Computed values

## IrAsS (Pca21)
r²SCAN+rVV10 results
net magnetic moment: 0.00 μB per formula unit

## orthorhombic VMo2N5 (#63)
r²SCAN+rVV10 results
net moment per formula unit: 0.00 μB